Computed values

Crystal & Symmetry & Functional & Result \\
\hline
SmNaTe2 & R-3m & r2SCAN+rVV10 & cell volume V (hexagonal axes, 12 atoms) 385.2 Å³ \\
Ge2Bi2Te5 & Cm & DFT (PBEsol) & cell volume (18 atoms) 585.5 Å³; volume per atom 32.53 Å³ \\
Sn3Cu12Sb & Pmm2 & PET-OMat-S (machine-learned potential) & volume of the conventional unit cell (Z = 1) 233.6 Å³ \\
coloradoite (HgTe) & - & r2SCAN+SOC & unit-cell volume 283.1 Å³; number of atoms in the cell 8 \\
Mn16Nb15Si & Fm-3m & DFT (r2SCAN) & unit cell volume 1791 Å³; number of atoms in the cell 128 \\
WVSi4 & P4/mmm & DFT (PBE) & unit cell volume (6 atoms) 79.92 Å³; volume per atom 13.32 Å³ \\
Bi2Sb2S3Te3 & Cm & PBE+D3(BJ) & volume of the conventional unit cell 565.8 Å³; number of formula units Z 2 \\
Zn2Cd3S5 & I-4m2 & DFT-LDA & unit cell volume 430.1 Å³; number of formula units Z 2; volume per atom 21.50 Å³ \\
SiO2 & P6322 & hybrid DFT (HSE06) & cell volume V 191.1 Å³; number of formula units Z 4 \\
V2NbTa3C6 & P3m1 & HISS & unit cell volume 122.0 Å³; number of formula units Z 1 \\
Ga2InCdZn2 & P4mm & DFT (PBEsol) & volume of the unit cell (6 atoms) 112.2 Å³; volume per atom 18.70 Å³ \\
FePt2Ni & Pmmm & PET-OMat-S (machine-learned potential) & volume of the unit cell 52.65 Å³; number of atoms in the cell 4 \\
ZnRuBa2N & P4/mmm & SevenNet-0 (machine-learned potential) & cell volume V (Z = 1) 138.9 Å³; volume per atom 27.78 Å³ \\
CoK2H7 & P3m1 & DFT (PBE) & volume of the conventional unit cell 129.7 Å³; number of atoms in the cell 10; volume per atom 12.97 Å³ \\
CuK2Sb & Cmcm & r2SCAN+rVV10 & unit-cell volume 506.4 Å³; number of atoms in the cell 16; volume per atom 31.65 Å³ \\
ordered Cs0.5Na0.5AgTe & P-3m1 & r2SCAN+D3(BJ) & volume of the unit cell 181.5 Å³; number of atoms in the cell 6 \\
SnZrSrPbO6 & P4/mmm & vdW-DF-C09 & volume of the unit cell (Z = 2) 280.6 Å³; volume per atom 14.03 Å³ \\
VAg2RbS4 & Ama2 & r2SCAN+rVV10 & cell volume V (Z = 4) 812.2 Å³ \\
Pd8NiPt & Cmmm & DFT (PBEsol) & conventional cell volume 284.7 Å³; number of atoms in the cell 20 \\
SnSiO4 & C2221 & DFT (PBE) & cell volume (24 atoms) 418.7 Å³; volume per atom 17.45 Å³ \\
ZnPdSb2 & P-3m1 & HISS & unit-cell volume (Z = 1) 85.42 Å³; volume per atom 21.36 Å³ \\
WNb2Se4Br2 & Cm & r2SCAN+rVV10 & unit cell volume 393.5 Å³; number of formula units Z 2 \\
Ni3Al3Co4 & P3m1 & DFT (r2SCAN) & unit-cell volume 117.2 Å³; number of atoms in the cell 10 \\
Ti4Sc4TeO16 & P-1 & DFT (r2SCAN) & volume of the conventional unit cell 626.0 Å³; number of formula units Z 2 \\
GaCo2FeC & P4/mmm & r2SCAN+rVV10 & unit cell volume 52.51 Å³; number of atoms in the cell 5; volume per atom 10.50 Å³ \\
SiMoO5 & C2/c & hybrid DFT (HSE06) & unit cell volume 356.2 Å³; number of formula units Z 4; volume per atom 12.72 Å³ \\
Ba(PF6)2 & P-4m2 & HSE06+D3 & unit cell volume (15 atoms) 229.0 Å³; volume per atom 15.27 Å³ \\
MoHf4 & R-3m & SCAN+rVV10 & cell volume V (hexagonal axes) 297.2 Å³; number of atoms in the cell 15; volume per atom 19.82 Å³ \\
VHfO4 & P21 & DFT (PBE) & unit cell volume 137.1 Å³; number of formula units Z 2 \\
FeCl2 & Pnnm & r2SCAN+U+rVV10 & unit cell volume (6 atoms) 123.9 Å³; volume per atom 20.65 Å³ \\
In3B4P4As3 & R3m & DFT (r2SCAN) & volume of the unit cell (hexagonal axes) 737.3 Å³; number of formula units Z 3 \\
zinc-blende InP & - & PET-MAD-S 1.6 (machine-learned potential) & cell volume (Z = 4) 205.8 Å³ \\